{"compound": "CoSb2O3Cl2", "space_group": "P-1", "method": "r2SCAN+U+rVV10", "exfoliation energy [meV/Å²]": 17.1, "exfoliation energy [meV/atom]": 44, "layer ionisation energy [eV]": 6.61, "layer electron affinity [eV]": 3.34}
{"compound": "TaSe5", "space_group": "Cmcm", "method": "r2SCAN+D4", "exfoliation energy [meV/Å²]": 14.6}